r²SCAN predicts that YPd$_4$GaAl$_2$ (R$\bar{3}$m) has a bulk modulus of 122 GPa.
r²SCAN+U gives Fe$_3$O$_4$ (triiron tetraoxide) (R$\bar{3}$) a bulk modulus of 111 GPa. In the lab, Fe3O4 (magnetite) shows a bulk modulus of 184 GPa (single crystal, mean of several literature measurements, single-crystal XRD compression).
r²SCAN gives 119Sn Mössbauer spectroscopy of RhInSn (F$\bar{4}$3m) an isomer shift against CaSnO3 or SnO2 (Sn) of 1.71 mm/s and a quadrupole splitting (Sn) of 0.00 mm/s.
r²SCAN predicts that Fe$_4$Pt$_5$Ni (P4/mmm) (P = 1.5 GPa) has a volume of 13.7 Å³ per atom.